We ran rev-vdW-DF2 on Ge2Sc2S5 (P-3m1) and found that its conventional cell volume is 185.8 Å³ and its number of atoms in the cell is 9.
When ordered AlAs₀.₂₅P₀.₇₅ (P4̄3m, cubic) is calculated with PBE+D3(BJ), the conventional cell volume is 167.1 Å³ and the number of atoms in the cell is 8.
We ran DFT-r2SCAN on MgCdPb₄S₂Se₄ (Cm, monoclinic) and found that its conventional cell volume is 670.8 Å³ and its number of formula units Z is 2.
When Hf2Ta3N4 (P-3m1) is calculated with DFT-r2SCAN, the conventional cell volume is 107.5 Å³, the number of formula units Z is 1 and the volume per atom is 11.94 Å³.
When Zn2C (Fm-3m) is calculated with SevenNet-l3i5 (machine-learned potential), the conventional cell volume is 135.1 Å³ and the number of atoms in the cell is 12.
When PdPt3Ga2 (Pmc21) is calculated with DFT-r2SCAN, the conventional cell volume (12 atoms) is 178.0 Å³.
We ran DFT-PBEsol on RuIr (P-3m1) and found that its conventional cell volume (Z = 2) is 54.80 Å³.
We ran DFT-PBEsol on LuAgS2 (I41md) and found that its conventional cell volume is 324.5 Å³, its number of formula units Z is 4 and its volume per atom is 20.28 Å³.
We ran r2SCAN+rVV10 on Ti5O2 (C2/c) and found that its conventional cell volume is 359.5 Å³ and its number of atoms in the cell is 28.
When YAg2 (I4/mmm) is calculated with r2SCAN0, the conventional cell volume is 127.4 Å³ and the number of atoms in the cell is 6.
We ran r2SCAN+rVV10 on Na₂CaZn₂Se₄ (C2/m, monoclinic) and found that its conventional cell volume (Z = 2) is 433.4 Å³ and its volume per atom is 24.08 Å³.
When ordered GeS₀.₂₅Se₀.₇₅ (Pm, monoclinic) is calculated with DFT (LDA), the conventional cell volume (8 atoms) is 168.5 Å³ and the volume per atom is 21.06 Å³.
We ran PBEsol+D3(BJ) on Ruddlesden-Popper Ba₂PbO₄ and found that its conventional cell volume (Z = 2) is 244.5 Å³.
We ran DFT-PBE on La₂PbTiO₆ (I4/m, tetragonal) and found that its conventional cell volume is 298.5 Å³ and its number of formula units Z is 2.
When Th₂Se₃ (Pnma, orthorhombic) is calculated with DFT-r2SCAN, the conventional cell volume is 529.8 Å³ and the number of formula units Z is 4.
We ran DFT-r2SCAN on MnBi (P6₃/mmc, hexagonal) and found that its conventional cell volume (Z = 4) is 197.0 Å³.